Calculated properties

compound  symmetry  case  method  elastic Debye temperature θD [K]
GeC  R-3m  -2.4% biaxial strain in the (0001) plane  PBEsol  679.3
GaAl5N4P2  P31m  -  PET-OMat-S (machine-learned potential)  668.9